| formula | symmetry | theory | result |
|---|---|---|---|
| WMoB₂ | Pmc2₁ | r²SCAN | volume of the unit cell 82.80 Å³; number of formula units Z 2 |
| Hf3CN2 | Immm | PET-OMat-S (machine-learned potential) | volume of the unit cell 143.6 Å³; number of atoms in the cell 12 |
| KIn₃I₄ | Cmmm | r²SCAN | unit cell volume 691.5 Å³; number of atoms in the cell 16 |
| h-LuMnO₃ | P6₃cm | r2SCAN+rVV10 | unit cell volume (30 atoms) 352.5 Å³ |